Calculated properties

magnesium zirconium trioxide (space group Cmcm, orthorhombic) by MACE-MPA-0 (machine-learned potential) -> volume of the conventional unit cell (40 atoms) 497.0 Å³, volume per atom 12.43 Å³
NbTaAlYO8 (space group P2, monoclinic) by r²SCAN -> volume of the conventional unit cell 137.8 Å³, number of atoms in the cell 12
InLiK2Br2Cl4 (space group P1, triclinic) by r²SCAN -> volume of the conventional unit cell (Z = 1) 329.0 Å³
BiHgRbF6 (space group P312, trigonal) by PET-MAD-S 1.6 (machine-learned potential) -> volume of the conventional unit cell (9 atoms) 191.7 Å³
IrTaP (space group Pnma, orthorhombic) by r²SCAN -> volume of the conventional unit cell (Z = 4) 172.2 Å³
HfSSe (space group P3m1, trigonal) by PBE+D3(BJ) -> volume of the conventional unit cell (Z = 1) 68.89 Å³, volume per atom 22.96 Å³
Ge3Sn (space group P3m1) by GFN1-xTB (tight binding) -> volume of the conventional unit cell 104.6 Å³, number of formula units Z 1
CrVB8 (space group P2/m, monoclinic) by r²SCAN -> volume of the conventional unit cell 75.40 Å³, number of atoms in the cell 10, volume per atom 7.540 Å³
Lu4AsP3 (space group Pm-3m) by r²SCAN -> volume of the conventional unit cell (8 atoms) 171.8 Å³
PdNbAs8 (space group P-31c, trigonal) by r2SCAN+rVV10 -> volume of the conventional unit cell 382.4 Å³, number of formula units Z 2
ZnLi2SiSe4 (space group I-4, tetragonal) by HSE06 -> volume of the conventional unit cell (16 atoms) 367.5 Å³
Mo15W (space group Pm-3m, cubic) by r²SCAN -> volume of the conventional unit cell 250.3 Å³, number of formula units Z 1, volume per atom 15.64 Å³
NbNaS2 (space group P63/mmc, hexagonal) by r²SCAN -> volume of the conventional unit cell (8 atoms) 143.8 Å³
CaLa4Y (space group P4/mmm) by r²SCAN -> volume of the conventional unit cell 229.3 Å³, number of formula units Z 1, volume per atom 38.21 Å³
InAu2Ni (space group P4/mmm, tetragonal) by vdW-DF2 (remark: doubtful: it relaxed to a cell whose proportions differ from the given one's by over 8%) -> volume of the conventional unit cell (4 atoms) 80.27 Å³
ordered NbIrSi0.5Ge0.5 (space group P-6m2, hexagonal) by PET-OMat-S (machine-learned potential) -> volume of the conventional unit cell 92.53 Å³, number of atoms in the cell 6